Simulation summary

Crystal, Symmetry, Theory, Result
rhombohedral BiSr3I3, R-3c, r2SCAN meta-GGA, net moment 0.00 μB/formula unit
Mn6AlSi, P4/mmm, r2SCAN meta-GGA, magnetic moment per formula unit 3.03 μB